Q: What does LDA give for a silver atom occupying a gold lattice site (Ag(Au)) in Au2BaY (P4/mmm) (1 out of 16)?
A: The mean density of states in a window of roughly ±0.4 eV centred on EF is 0.752 states/eV per atom.